| Formula | Space group | Method | Result |
|---|---|---|---|
| NiCu | #187 | MACE-MPA-0 (machine-learned potential) | unit cell volume 22.74 Å³; number of formula units Z 1; volume per atom 11.37 Å³ |
| Lu2Zn6Th2O6S7 | Amm2 | DFT-r2SCAN | unit cell volume 820.6 Å³; number of atoms in the cell 46; volume per atom 17.84 Å³ |
| Cd7HgSeTe7 | Pmm2 | DFT-PBEsol | unit cell volume 537.1 Å³; number of formula units Z 1; volume per atom 33.57 Å³ |
| SrRu2Si | #11 | DFT-r2SCAN | unit cell volume 1802 Å³; number of atoms in the cell 80 |
| LiY2Ti2O5S2 | #71 | DFT-r2SCAN | unit cell volume (Z = 2) 335.0 Å³ |
| SnSi3 | #160 | DFT-r2SCAN | unit cell volume (hexagonal axes) 282.4 Å³; number of formula units Z 3; volume per atom 23.53 Å³ |
| zincblende AgBr | - | DFT (LDA) | unit cell volume (Z = 4) 224.0 Å³ |
| In4GaP4Bi | Imm2 | DFT-HSE06 | unit cell volume (Z = 2) 533.9 Å³ |
| Sr2ScCuO6 | Fm-3m | DFT-r2SCAN | unit cell volume 482.7 Å³; number of formula units Z 4; volume per atom 12.07 Å³ |
| In3GaAl2As6 | #21 | DFT-PBEsol | unit cell volume 609.3 Å³; number of atoms in the cell 24 |
| TaIrCuNi3 | #160 | DFT-PBEsol | unit cell volume (hexagonal axes, Z = 3) 215.4 Å³ |
| PbZnSb4O12 | #162 | DFT-PBEsol | unit cell volume (Z = 1) 234.7 Å³; volume per atom 13.04 Å³ |